Calculations on melt-quenched amorphous SiYOxNy (Si:Y = 55:45, O:N = 81:19) with a learned potential yield a density of 3.883 g/cm³, a number density of 75.874 atoms/nm³ and a mean coordination of the cations of 5.208.

With DFT (r2SCAN), we obtain for V2MnB2 [P4/mbm, tetragonal] a density of 6.43 g/cm³, an energy above competing phases of 47 meV/atom, a cohesive energy of 5.68 eV/atom and a states at Fermi level of 0.57 per eV per atom.

Calculations on CoIr [P-6m2] with DFT (r2SCAN) yield a density of 16.17 g/cm³, an energy above competing phases of 11 meV/atom, a cohesive energy of 5.91 eV/atom and a states at Fermi level of 0.72 per eV per atom.

With hybrid DFT (HSE06), we obtain for BaSrGaNbO6 [F-43m] (1 + 1 superlattice) a density of 6.353 g/cm³, a mean distance to the nearest neighbour of 2.149 Å, a lattice constant a of 7.967 Å, a mean distance from Ba to its 12 nearest neighbours of 2.817 Å and a mean distance from Sr to its 12 nearest neighbours of 2.817 Å.

Calculations on Na6BaHf2Ti6O20 [R-3, rhombohedral] with r²SCAN+U yield a density of 4.69 g/cm³ and an energy above competing phases of 59 meV/atom.

Calculations on Cd3V2O8 [P4332, cubic] with r²SCAN+U yield a density of 5.46 g/cm³ and an energy above competing phases of 6 meV/atom.

With r²SCAN+U, we obtain for Cu2MnTiO6 [P2/m] a density of 5.30 g/cm³ and an energy above competing phases of 27 meV/atom.

With DFT (r2SCAN), we obtain for Ta5W [C2/m, monoclinic] a density of 17.07 g/cm³, an energy above competing phases of 11 meV/atom, a cohesive energy of 7.99 eV/atom and a states at Fermi level of 1.03 per eV per atom.

Calculations on melt-quenched amorphous Ta0.61Al0.19Nb0.12Si0.08O2.27 with r²SCAN+rVV10 (remark: a learned potential made the glass) yield a density of 6.108 g/cm³, a Young's modulus of 83.717 GPa, a mean coordination of the cations of 5.192, a mean bond length of 1.903 Å and a formation energy of -3.009 eV/atom.

Calculations on MgCo2(AsO4)2 [C2/m] with r²SCAN+U yield a density of 4.99 g/cm³ and an energy above competing phases of 29 meV/atom.

With r²SCAN+rVV10, we obtain for BaAgVTe3 [P21/m] a density of 6.49 g/cm³.

Calculations on Er7Au2Te2 [C2/m, monoclinic] with r²SCAN+rVV10 yield a density of 10.42 g/cm³, an energy above competing phases of -11 meV/atom and a states at Fermi level of 0.55 per eV per atom.

Calculations on Pd3S [Cmcm, orthorhombic] with DFT (r2SCAN) yield a density of 9.24 g/cm³, an energy above competing phases of -5 meV/atom, a cohesive energy of 4.08 eV/atom and a states at Fermi level of 0.25 per eV per atom. When Pd3S (orthorhombic high-temperature phase, Ama2) is measured, the density is 9.58 g/cm³ (quenched, direct density measurement).

Calculations on MgNi3Ge2 [P6mm, hexagonal] with DFT (r2SCAN) yield a density of 6.77 g/cm³, a cohesive energy of 4.18 eV/atom and a states at Fermi level of 0.552 per eV per atom.

With DFT (r2SCAN), we obtain for Au7Li [I4/mmm, tetragonal] a density of 16.95 g/cm³, a mean distance to the nearest neighbour of 2.850 Å, a lattice constant a of 4.043 Å, a lattice constant c of 16.60 Å and a mean distance from the Li site to its 12 nearest neighbours of 2.850 Å.

With DFT (r2SCAN), we obtain for Pd2V8O15 [C2/c] a density of 5.55 g/cm³ and a cohesive energy of 5.74 eV/atom.

With r²SCAN+rVV10, we obtain for amorphous Ge38La31Nb31 oxide (remark: a learned potential made the glass) a density of 4.886 g/cm³, a Young's modulus of 64.250 GPa, a mean coordination of the cations of 5.552, a mean bond length of 2.116 Å and a formation energy of -2.732 eV/atom.

Calculations on Ba16Zr3Ti12ReO48 [R3m, rhombohedral] with DFT (r2SCAN) yield a density of 6.21 g/cm³, an energy above competing phases of 3 meV/atom and a cohesive energy of 6.50 eV/atom.

Calculations on Sr4Bi2O [I4mm, tetragonal] with r²SCAN+rVV10 yield a density of 5.96 g/cm³, an energy above competing phases of -72 meV/atom and a cohesive energy of 3.98 eV/atom.

With DFT (r2SCAN), we obtain for Pd6HfO8 [Fm-3m, cubic] a density of 7.32 g/cm³, an energy above competing phases of 47 meV/atom and a cohesive energy of 4.76 eV/atom.

Calculations on V3S4 [P63/m] (no spin) with r²SCAN+rVV10 yield a density of 4.09 g/cm³, a cohesive energy of 5.05 eV/atom and a states at Fermi level of 0.542 per eV per atom.

Calculations on NaLiGeTeO6 [R3, rhombohedral] with hybrid DFT (HSE06) yield a density of 4.584 g/cm³, a mean distance to the nearest neighbour of 1.939 Å, a lattice constant a of 5.058 Å, a lattice constant c of 16.00 Å and a mean distance from the Ge site to its 6 nearest neighbours of 1.906 Å.

Calculations on Sr2BiScO6 [R-3] with DFT (r2SCAN) yield a density of 6.30 g/cm³.

Calculations on a-Fe30Ni32P18Ta20 with DFT (r2SCAN) (remark: a learned potential made the glass) yield a density of 10.236 g/cm³, a mean coordination of 12.04, a mean bond length of 2.603 Å and a formation energy of -0.237 eV/atom.